Crystal & Space group & System & Theory & Result \\
\hline
monoclinic tungsten diarsenide & No. 12 & NM calculation & r²SCAN+D4 & density 10.97 g/cc; N(E$_{F}$) 0.336 per eV per atom \\
trigonal ordered Sr$_{1.5}$Ca$_{1.5}$P$_{2}$ & No. 156 & - & LAK & density 2.82 g/cc; energy relative to the most stable decomposition products 18 meV/atom \\
tetragonal CdCs$_{3}$H$_{5}$ & No. 140 & - & r²SCAN+rVV10 & density 4.01 g/cc; energy relative to the most stable decomposition products -7 meV/atom; E$_{coh}$ 2.00 eV atom⁻¹ \\
CaZnN & P4/nmm & - & r²SCAN+rVV10 & density 4.29 g/cc; energy relative to the most stable decomposition products 140 meV/atom; E$_{coh}$ 3.53 eV atom⁻¹; N(E$_{F}$) 0.42 per eV per atom \\